Calculated properties

Crystal, Symmetry, Theory, Result
Zr4Se7S, R3m, r²SCAN, cell volume (hexagonal axes) 946.7 Å³; number of formula units Z 3
Cu2MnAlO5, P63/mmc, PBE+U, unit cell volume (Z = 2) 195.3 Å³; volume per atom 10.85 Å³
InAu2, #63, LDA, unit cell volume (12 atoms) 222.9 Å³
NbMnBa2O6, #139, r2SCAN+U, cell volume V (Z = 2) 269.4 Å³